compound	symmetry	system	method	remark	result
Re2Ga3	I4/mmm	(110) surface	r²SCAN+rVV10	-	work function 4.77 eV
tetragonal Al₂CuAsS₂	I4̄m2	using the CuAl₂AsSe₂ cell parameters	PET-OMat-S (machine-learned potential)	without LO-TO splitting	highest zone-center phonon 387 cm⁻¹